Simulation summary

MnRuPdGa (F-43m, #216) | r²SCAN + SOC | MAE/V: 1.10 MJ/m³ | MCA energy: 0.38 meV per magnetic atom
C$_5$H$_6$MnN$_2$O$_6$ (P2$_1$/c, #14) | r²SCAN + SOC | MAE/V: 0.029 MJ/m³ | MCA energy: 0.035 meV per magnetic atom
MnHf$_3$Se$_8$ (R-3m, #166) | r²SCAN + SOC | MAE/V: -0.12 MJ/m³ | MCA energy: -0.22 meV per magnetic atom | spin-only magnetisation: 0.12 T
SrMnIrP$_2$ (I-4m2, #119) | r²SCAN + SOC | MAE/V: -9.24 MJ/m³ | MCA energy: -5.4 meV per magnetic atom